Sr3Mg2Sb4 (No. 12); r²SCAN+rVV10; occupation n_5s per Sb atom 1.8; E_F-referenced center of mass of the occupied Sb 5s partial DOS -8.90 eV; occupation n_5p per Sb atom 4.7; E_F-referenced center of mass of the occupied Sb 5p partial DOS -1.99 eV